First-principles data

According to PBE, tetragonal zirconium monosulfide (P4/nmm, #129) (+1% equibiaxial strain in (100)) has a density of states within about 0.2 eV of the Fermi energy of 0.654 states/eV per atom, a mean Fermi velocity ⟨v_F⟩ of 4.895 10⁵ m/s, an E_strain of 1.219 meV/atom and a mean in-plane stress (negative in compression) of 1.171 GPa.